crystal; space group; method; bulk modulus B_0 [GPa]
Ni3As; I-4; r²SCAN; 189